Calculated properties

chalcopyrite AlCuTe2, p-type conduction; r2SCAN + spin-orbit coupling; thermopower at 300 K for a doping level of 1e+18 cm⁻³: 448 μV/K; thermopower at 300 K for a doping level of 1e+19 cm⁻³: 262 μV/K; thermopower at 300 K for a doping level of 1e+20 cm⁻³: 112 μV/K; thermopower at 300 K for a doping level of 1e+21 cm⁻³: 40 μV/K
MgAg2GeSe4 (#82), p-type conduction; r2SCAN + spin-orbit coupling (remark: The undoped crystal's own electrons and holes change the coefficient by 10 μV/K or more up to 10¹⁸ per cm³ at 900 K, and the second set's often at heavier doping and lower temperature too. Those values hang on the gap, and on giving electrons and holes the same relaxation time. r2SCAN usually makes a gap too narrow. HSE06 gives these bands a gap of 1.54 eV); thermopower at 300 K for a doping level of 1e+18 cm⁻³: 516 μV/K; thermopower at 300 K for a doping level of 1e+19 cm⁻³: 325 μV/K; thermopower at 300 K for a doping level of 1e+20 cm⁻³: 174 μV/K; thermopower at 300 K for a doping level of 1e+21 cm⁻³: 88 μV/K
Ba3Ca2Si2N6 (C2/c), electrons; r2SCAN + spin-orbit coupling; thermopower at 300 K for a doping level of 1e+18 cm⁻³: -429 μV/K; thermopower at 300 K for a doping level of 1e+19 cm⁻³: -237 μV/K; thermopower at 300 K for a doping level of 1e+20 cm⁻³: -83 μV/K
cesium silver chloride CsAgCl3 (#139), negative charge carriers (e⁻); r2SCAN + spin-orbit coupling (remark: The undoped crystal's own electrons and holes change the coefficient by 10 μV/K or more up to 10²¹ per cm³ at 300 K, up to 10²¹ at 600 K and up to 10²¹ at 900 K, and the second set's often at heavier doping and lower temperature too. Those values hang on the overlap, and on giving electrons and holes the same relaxation time. r2SCAN can close a real gap. HSE06 gives these bands no gap); thermopower at 300 K for a doping level of 1e+18 cm⁻³: -9 μV/K; thermopower at 300 K for a doping level of 1e+19 cm⁻³: -9 μV/K; thermopower at 300 K for a doping level of 1e+20 cm⁻³: -9 μV/K; thermopower at 300 K for a doping level of 1e+21 cm⁻³: -12 μV/K
DyAuGe (P63mc), electrons; r2SCAN + spin-orbit coupling (remark: The undoped crystal's own electrons and holes change the coefficient by 10 μV/K or more up to 10²¹ per cm³ at 300 K, up to 10²¹ at 600 K and up to 10²¹ at 900 K, and the second set's often at heavier doping and lower temperature too. Those values hang on the overlap, and on giving electrons and holes the same relaxation time. r2SCAN can close a real gap. In the DFT code and without spin-orbit coupling, HSE06 gives these bands no gap); thermopower at 300 K for a doping level of 1e+18 cm⁻³: -33 μV/K; thermopower at 300 K for a doping level of 1e+19 cm⁻³: -34 μV/K; thermopower at 300 K for a doping level of 1e+20 cm⁻³: -47 μV/K; thermopower at 300 K for a doping level of 1e+21 cm⁻³: -68 μV/K
InV3O9 (C2/c), electrons; r2SCAN + spin-orbit coupling; thermopower at 300 K for a doping level of 1e+18 cm⁻³: -675 μV/K; thermopower at 300 K for a doping level of 1e+19 cm⁻³: -477 μV/K; thermopower at 300 K for a doping level of 1e+20 cm⁻³: -280 μV/K; thermopower at 300 K for a doping level of 1e+21 cm⁻³: -92 μV/K
Ag2PdP2O7 (C2/c), holes; r2SCAN + spin-orbit coupling (remark: The undoped crystal's own electrons and holes change the coefficient by 10 μV/K or more up to 10¹⁸ per cm³ at 900 K, and the second set's often at heavier doping and lower temperature too. Those values hang on the gap, and on giving electrons and holes the same relaxation time. r2SCAN usually makes a gap too narrow. HSE06 gives these bands a gap of 3.13 eV); thermopower at 300 K for a doping level of 1e+18 cm⁻³: 642 μV/K; thermopower at 300 K for a doping level of 1e+19 cm⁻³: 445 μV/K; thermopower at 300 K for a doping level of 1e+20 cm⁻³: 256 μV/K; thermopower at 300 K for a doping level of 1e+21 cm⁻³: 105 μV/K
Rb3BAs2 (#15), negative charge carriers (e⁻); HSE06 + spin-orbit coupling; thermopower at 300 K for a doping level of 1e+18 cm⁻³: -400 μV/K; thermopower at 300 K for a doping level of 1e+19 cm⁻³: -211 μV/K; thermopower at 300 K for a doping level of 1e+20 cm⁻³: -95 μV/K; thermopower at 300 K for a doping level of 1e+21 cm⁻³: -38 μV/K
K2B12H12 (#202), p-type conduction; HSE06 + spin-orbit coupling (remark: The holes are so heavy that they may hop rather than move in bands, which the calculation assumes); thermopower at 300 K for a doping level of 1e+18 cm⁻³: 862 μV/K; thermopower at 300 K for a doping level of 1e+19 cm⁻³: 664 μV/K; thermopower at 300 K for a doping level of 1e+20 cm⁻³: 465 μV/K; thermopower at 300 K for a doping level of 1e+21 cm⁻³: 266 μV/K
CuPt-ordered In2AsP, p-type conduction; HSE06 + spin-orbit coupling; thermopower at 300 K for a doping level of 1e+18 cm⁻³: 389 μV/K; thermopower at 300 K for a doping level of 1e+19 cm⁻³: 217 μV/K; thermopower at 300 K for a doping level of 1e+20 cm⁻³: 102 μV/K; thermopower at 300 K for a doping level of 1e+21 cm⁻³: 41 μV/K
AuAlS2 (R-3m), electrons; HSE06 + spin-orbit coupling; thermopower at 300 K for a doping level of 1e+18 cm⁻³: -453 μV/K; thermopower at 300 K for a doping level of 1e+19 cm⁻³: -259 μV/K; thermopower at 300 K for a doping level of 1e+20 cm⁻³: -95 μV/K; thermopower at 300 K for a doping level of 1e+21 cm⁻³: -22 μV/K
half-Heusler NiTbSb, p-type conduction; r2SCAN + spin-orbit coupling (remark: The undoped crystal's own electrons and holes change the coefficient by 10 μV/K or more up to 10¹⁹ per cm³ at 600 K and up to 10²⁰ at 900 K, and the second set's often at heavier doping and lower temperature too. Those values hang on the gap, and on giving electrons and holes the same relaxation time. In the DFT code and without spin-orbit coupling, HSE06 gives these bands a gap of 0.47 eV); thermopower at 300 K for a doping level of 1e+18 cm⁻³: 479 μV/K; thermopower at 300 K for a doping level of 1e+19 cm⁻³: 286 μV/K; thermopower at 300 K for a doping level of 1e+20 cm⁻³: 122 μV/K; thermopower at 300 K for a doping level of 1e+21 cm⁻³: 34 μV/K
Ba3Lu4O9 (R3), electrons; r2SCAN + spin-orbit coupling; thermopower at 300 K for a doping level of 1e+18 cm⁻³: -421 μV/K; thermopower at 300 K for a doping level of 1e+19 cm⁻³: -232 μV/K; thermopower at 300 K for a doping level of 1e+20 cm⁻³: -106 μV/K; thermopower at 300 K for a doping level of 1e+21 cm⁻³: -90 μV/K
Be2BO4H (#61), negative charge carriers (e⁻); r2SCAN + spin-orbit coupling; thermopower at 300 K for a doping level of 1e+18 cm⁻³: -418 μV/K; thermopower at 300 K for a doping level of 1e+19 cm⁻³: -225 μV/K; thermopower at 300 K for a doping level of 1e+20 cm⁻³: -69 μV/K
IrSb2 (P21/c), electrons; r2SCAN + spin-orbit coupling (remark: The undoped crystal's own electrons and holes change the coefficient by 10 μV/K or more up to 10¹⁸ per cm³ at 600 K and up to 10²⁰ at 900 K, and the second set's often at heavier doping and lower temperature too. Those values, of which some even have their sign reversed, hang on the gap, and on giving electrons and holes the same relaxation time. HSE06 gives these bands a gap of 0.81 eV); thermopower at 300 K for a doping level of 1e+18 cm⁻³: -617 μV/K; thermopower at 300 K for a doping level of 1e+19 cm⁻³: -421 μV/K; thermopower at 300 K for a doping level of 1e+20 cm⁻³: -234 μV/K; thermopower at 300 K for a doping level of 1e+21 cm⁻³: -81 μV/K
Ag3O (P-31m), electrons; HSE06 + spin-orbit coupling; thermopower at 300 K for a doping level of 1e+18 cm⁻³: -116 μV/K; thermopower at 300 K for a doping level of 1e+19 cm⁻³: -132 μV/K; thermopower at 300 K for a doping level of 1e+20 cm⁻³: -86 μV/K; thermopower at 300 K for a doping level of 1e+21 cm⁻³: -16 μV/K